First-principles data

Within r²SCAN+rVV10, Cr3Te6Tl2 (C2/m, #12) is found to have a ΔE_hull of 9 meV per atom, an E_coh of 3.23 eV per atom, a density of states at the Fermi level of 0.28 per eV per atom, a bare linear specific-heat coefficient γb of 7.3 mJ/(mol K²), a density of 6.84 g/cc and a ΔEf with SOC of -0.390 eV per atom.

Within r2SCAN, CdZr2 (I4/mmm, #139) is found to have a ΔE_hull of 0.0 meV per atom, an E_coh of 4.28 eV per atom, a density of states at the Fermi level of 0.87 per eV per atom, a bare linear specific-heat coefficient γb of 6.15 mJ/(mol K²) and a density of 7.34 g/cc.